DFT results

With r2SCAN meta-GGA, we obtain for Si: the Si(001) surface with 2 Cl and 1 Si added, structure 3c8265 an energy from the start of -0.88 eV.

Calculations on HfO2: monoclinic HfO2 with 3 C, 1 F and 1 H added, and 3 O removed, in charge state +2, structure 40fcfc with PBEsol yield an energy from the start of 0.05 eV.